Simulation summary

compound  symmetry  case  functional  result
hexagonal Zr3RhIrIn3  P-6, No. 174  -  r²SCAN  states at the Fermi level per eV per atom of its element (Zr 4d) 0.42; states at the Fermi level per eV per atom of its element (Rh 4d) 0.27; states at the Fermi level per eV per atom of its element (Ir 5d) 0.37; states at the Fermi level per eV per atom of its element (In 5s) 0.019; states at the Fermi level per eV per atom of its element (In 5p) 0.18
tetragonal Ta6MoFe  I4/mmm, No. 139  -  r²SCAN + SOC  magnetic anisotropy constant 0.28 MJ/m³
rhombohedral K4MgU3N8  R-3m, No. 166  -  r²SCAN  field gradient Vzz (Mg) 1.19 ×10²¹ V/m²; field gradient's asymmetry (Mg) 0.00; quadrupole coupling size (Mg) 5.71 MHz; highest NQR line (Mg) 1.71 MHz; field gradient Vzz (U) 77.9 ×10²¹ V/m²; field gradient's asymmetry (U) 0.68
trigonal Cs3GdV2O8  P-3m1, No. 164  -  r²SCAN  net moment 0.50 μB/atom
CsTl2ZnF5  I4/mcm  -  r²SCAN  energy above hull 43 meV/atom; cohesive energy 3.54 eV/atom; density 6.61 g/cm³; formation energy with spin-orbit coupling -2.305 eV/atom
rhombohedral Tl6PbCl8  R-3, No. 148  -  r²SCAN shifted to the HSE06 gap + SOC  onset of direct absorption at 1 per μm 3.64 eV; theoretical onset above band gap 0.04 eV; onset of direct absorption at 10 per μm 3.70 eV; direct absorption at 589 nm 0.00 per μm; efficiency of an ideal solar cell 0.5 μm thick by direct absorption 0.7 %
trigonal K2NaTa3O9  P-3m1, No. 164  under biaxial strain of -2.4% in the (0001) plane, other dimensions fixed  MACE-MPA-0 (machine-learned potential)  energy relative to the unstrained cell 20.31 meV/atom; mean in-plane stress, positive in tension -10.97 GPa
β-NaFeO2-type MgSiN2  -  -  r²SCAN  mean on site force constant (Mg) 182 N/m; mean on site force constant (Si) 556 N/m; mean on site force constant (N) 371 N/m